Computed values

compound  symmetry  theory  result
rhombohedral TiInSeS  R3m, no. 160  DFT-r2SCAN  unit cell volume (hexagonal axes) 266.1 Å³; number of atoms in the cell 12
Sb2SSeTe  R3m  r2SCAN+D4  unit cell volume (hexagonal axes) 421.1 Å³; number of formula units Z 3
Co5Cu  P-6m2  EAM (force field)  unit cell volume (Z = 1) 67.42 Å³; volume per atom 11.24 Å³
orthorhombic In<sub>3</sub>NbO<sub>4</sub>  Imm2, no. 44  SCAN+rVV10  unit cell volume (Z = 2) 291.6 Å³; volume per atom 18.22 Å³
VCu2Zn  P4/mmm  SCAN  unit cell volume (Z = 1) 48.70 Å³
Sr2BiGaS5  Pnma  r2SCAN+rVV10  unit cell volume 889.6 Å³; number of formula units Z 4
Cd3ZnO4  P-6m2  DFT-r2SCAN  unit cell volume 116.9 Å³; number of atoms in the cell 8; volume per atom 14.61 Å³
monoclinic Sr<sub>3</sub>Pd<sub>2</sub>Ge<sub>4</sub>  C2/m, no. 12  DFT-r2SCAN  unit cell volume (18 atoms) 443.3 Å³; volume per atom 24.63 Å³
monoclinic Y<sub>3</sub>GeTaCl<sub>5</sub>  P2<sub>1</sub>/m, no. 11  r2SCAN+rVV10  unit cell volume 2004 Å³; number of formula units Z 8
Zn4S3O  P-43m  DFT (LDA)  unit cell volume (8 atoms) 133.4 Å³
orthorhombic AcBiO<sub>4</sub>  Cmcm, no. 63  DFT-HSE06  unit cell volume 383.0 Å³; number of formula units Z 4; volume per atom 15.96 Å³
cubic Mo<sub>6</sub>PtAl  Pm-3, no. 200  MACE-MPA-0 (machine-learned potential)  unit cell volume 125.3 Å³; number of atoms in the cell 8
ilmenite cadmium titanium oxide  -  PET-OMAD-S (machine-learned potential)  unit cell volume (hexagonal axes, Z = 6) 351.8 Å³; volume per atom 11.73 Å³
alpha-cadmium chromate  -  DFT-r2SCAN  unit cell volume 343.9 Å³; number of atoms in the cell 24
tetragonal ZrVZn  P4mm, no. 99  DFT-r2SCAN  unit cell volume 703.5 Å³; number of atoms in the cell 42
monoclinic Hg<sub>2</sub>Co<sub>3</sub>O<sub>7</sub>  Cm, no. 8  DFT-r2SCAN  unit cell volume (24 atoms) 375.1 Å³